Computed values

CsGd(CO₃)₂ (P-1, triclinic) by r2SCAN -> elastic stiffness C45 2.0 GPa, elastic stiffness C46 0.2 GPa, elastic stiffness C56 -6.7 GPa
V₂PdPt (P4/mmm, tetragonal) by r2SCAN -> reflectance at 450 nm 63 %, reflectance at 550 nm 60 %, reflectance at 633 nm 59 %, reflectance at 650 nm 58 %
CsGaTe2 (I4/mcm) by DD-RSH-CAM with spin-orbit coupling -> computed energy band gap 1.9 eV
NdScO3 (Pnma) by r2SCAN -> conduction-band Fröhlich electron–phonon coupling constant 3.52, electron polaron binding energy Ep 263 meV, average energy of the polar longitudinal-optic modes 71 meV
Cu(111) on SnO2-ended BaSnO3(001) (cubic perovskite structure) by r2SCAN+rVV10 (remark: this method failed a lab check: a work of adhesion's change between two substrates) -> work of separation 1.54 J m-2, work of adhesion (capped at twice the metal surface energy) 1.54 J m-2, Young's contact angle 99.6 deg
CdₓMg₁₋ₓSe (x = 0.25)/MgS₁₋ₓSeₓ (x = 0.75) heterojunction on InP(001) by HSE06+SOC -> conduction band lineup (MgS₀.₂₅Se₀.₇₅ measured from Cd₀.₂₅Mg₀.₇₅Se) 0.411 eV, valence band lineup (Cd₀.₂₅Mg₀.₇₅Se measured from MgS₀.₂₅Se₀.₇₅) 0.358 eV, computed band gap Eg of Cd₀.₂₅Mg₀.₇₅Se 2.855 eV, computed band gap Eg of MgS₀.₂₅Se₀.₇₅ 3.623 eV
LiAsSe₂ (Cc, monoclinic) by r2SCAN -> Li-projected mean phonon frequency 200 cm⁻¹, As-projected mean phonon frequency 161 cm⁻¹, Se-projected mean phonon frequency 122 cm⁻¹
BaBe₂N₂ (I4/mcm, tetragonal) by r2SCAN -> EFG tensor eigenvalue Vzz for Ba -17.7 ×10²¹ V/m², Ba-site field-gradient asymmetry parameter 0.00, absolute value of eQV_zz/h at the barium nucleus 101 MHz, highest-frequency Ba NQR line 50.6 MHz, EFG tensor eigenvalue Vzz for Be 1.26 ×10²¹ V/m², Be-site field-gradient asymmetry parameter 0.11
thortveitite-type Lu₂Si₂O₇(110) covered by cubic NbN(100) by r2SCAN+rVV10 (remark: this method failed a lab check: work of separation) -> work of separation 1.25 J m-2
cobalt rhodium oxide (Fd-3m, cubic), neutral vacant O site (VO) by r2SCAN -> net magnetic moment of the vacancy supercell relative to the pristine supercell 0.00 μB
CuTcCl6 (C2/m) by r2SCAN+U+rVV10 -> energy above hull (E_hull) 26 meV per atom, crystal density 3.43 g cm⁻³
Ca4Mg3Cu2 (C2/m) by r2SCAN -> electronic density of states at the Fermi level N(EF) 0.64 per eV per atom
Li₂Fe₃SnO₈ (Cc, monoclinic) by r2SCAN+U -> magnetization 0.32 T
Al6N4PAs (P3m1) by SevenNet-0 (machine-learned potential) (remark: doubtful: it relaxed to a cell whose proportions differ from the given one's by over 8%) -> lowest optical phonon frequency at Γ (imaginary shown as negative) 61.14 cm⁻¹
manganese monogermanide (P2₁3, cubic), at 15 GPa by CHGNet 0.3.0 (machine-learned potential) -> lowest optical phonon frequency at Γ (imaginary shown as negative) 101.0 cm⁻¹
CaAu₄Cd₂ (I4/mmm, tetragonal) by r2SCAN -> Tc assuming an effective Coulomb repulsion μ* of 0.10 0.14 K, Tc assuming an effective Coulomb repulsion μ* of 0.16 0.00 K